Computed values

Calculations on In3SnBr5 (P-1, No. 2) with r²SCAN+rVV10 yield a conventional cell volume (Z = 2) of 584.8 Å³ and a volume per atom of 32.49 Å³.